Calculated properties

Q: What does PBEsol give for NbGe (Immm, no. 71) (+1.5% uniaxial strain along [100])?
A: The volume is 17.3 Å³ per atom.

Q: What does SG4 give for Ca<sub>4</sub>Ir<sub>2</sub>Pt<sub>2</sub>C<sub>3</sub>N (Fmmm, no. 69)?
A: The volume is 16.8 Å³ per atom.